Simulation summary

Q: What does r2SCAN+rVV10 shifted to the HSE06 gap give for NaBaYBr$_{6}$ (#163)?
A: The long-wavelength index of refraction is 1.76, the optical dielectric constant is 3.10, the refractive index at 589 nm is 1.80, the long-wavelength Δn is 0.005, the birefringence Δn at 589 nm is 0.005 and the Abbe no. is 31.